{"compound": "CaAu11Ge", "space_group": "C2/m", "method": "DFT-r2SCAN", "PDOS(EF) of calcium 3d orbitals per eV per atom of Ca": 0.25, "PDOS(EF) of gold 5d orbitals per eV per atom of Au": 0.086, "PDOS(EF) of germanium 4s orbitals per eV per atom of Ge": 0.094, "PDOS(EF) of germanium 4p orbitals per eV per atom of Ge": 0.50}